First-principles data

With DFT (r2SCAN), we obtain for Zr8Re (110) (No. 12) a surface energy of 1.74 J/m².
With r2SCANh, we obtain for In5SnIrSi2O8S (I4) a formation energy of -1.77 eV per atom.
Calculations on K2AgRhCl6 (No. 164) with hybrid DFT (HSE06) yield a calculated least direct gap of 2.92 eV and a calculated band gap with spin-orbit coupling of 2.82 eV.
With HSE06 + spin-orbit coupling, we obtain for mobile holes (h⁺) in Bi3AlO6 (No. 36) a Seebeck coefficient at 900 K (doping 1e+18 per cm³) of 830 μV/K, a Seebeck coefficient at 900 K (doping 1e+19 per cm³) of 632 μV/K, a Seebeck coefficient at 900 K (doping 1e+20 per cm³) of 434 μV/K and a Seebeck coefficient at 900 K (doping 1e+21 per cm³) of 239 μV/K.
With DFT (r2SCAN), we obtain for AgSiBO4 (No. 82) a highest phonon frequency of 1138 cm-1, a highest longitudinal phonon frequency at gamma of 1138 cm-1, a mean phonon frequency of 522 cm-1, a Debye temperature of the mean phonon frequency of 1001 K, a widest phonon gap of 141 cm-1 and a zero point energy of 97.1 meV/atom.
With r2SCAN+U, we obtain for BaMn2Ti2O7 (No. 44) a volume of 13.4 Å³ per atom.
Calculations on the (100) surface of AgNiF5 (C2/c) (ending in F over F and AgNiF) with r2SCAN+U yield an outer atoms move out from slab middle (F) of 0.02 Å.
Calculations on Ruddlesden-Popper K3Mn2F7 with r2SCAN+U yield a mean Bader charge (K) of 0.90 e, a mean Bader charge (Mn) of 1.63 e and a mean Bader charge (F) of -0.85 e.
Calculations on orthorhombic tungsten diphosphide with PBEsol + spin-orbit coupling yield a resistivity at 300 K (a) of 38 μΩ cm, a resistivity at 300 K (b) of 54 μΩ cm and a resistivity at 300 K (c) of 30 μΩ cm.
With r2SCAN+rVV10, we obtain for amorphous Si72P28 oxide (remark: a learned potential made the glass; this method failed its lab check; its conductivities tend to be low) a Allen-Feldman thermal conductivity (100 K) of 0.397 W/(m K), a Allen-Feldman thermal conductivity (150 K) of 0.551 W/(m K), a Allen-Feldman thermal conductivity (200 K) of 0.660 W/(m K), a Allen-Feldman thermal conductivity (250 K) of 0.740 W/(m K), a Allen-Feldman thermal conductivity (400 K) of 0.885 W/(m K) and a Allen-Feldman thermal conductivity (500 K) of 0.939 W/(m K).
With hybrid DFT (HSE06), we obtain for strontium astatide (SrAt2) (No. 164) a calculated layer band gap of 4.49 eV.
Calculations on ZrRh3 in contact with Cd2SeTe(110) with r2SCAN with HSE06 band edges (remark: this method failed its lab check) yield an electron barrier of -0.25 eV and a hole barrier of 1.35 eV.